Computed values

Formula  Space group  Functional  Remark  Mixing enthalpy with respect to Cm Cd4ZnSTe4 and Cm Hg4ZnSTe4 [meV per atom]
Cd2Hg2ZnSTe4  Cm  HSE06  doubtful: it includes the strain energy of another functional's geometry  5.323